| crystal | space group | theory | E_hull [meV atom⁻¹] | cohesive energy Ec [eV per atom] | density of states at the Fermi level [per eV per atom] | unrenormalized Sommerfeld coefficient γ0 [mJ/(mol K²)] | ρ_calc [g/cc] | E_form (SOC) [eV per atom] |
|---|---|---|---|---|---|---|---|---|
| CaPu2I6 | No. 12 | r²SCAN+rVV10 | 33 | 3.56 | 0.21 | 4.41 | 5.86 | -1.438 |
| Nb13Pt3 | No. 38 | r²SCAN | 92 | 6.57 | 0.83 | 31.4 | 10.68 | -0.280 |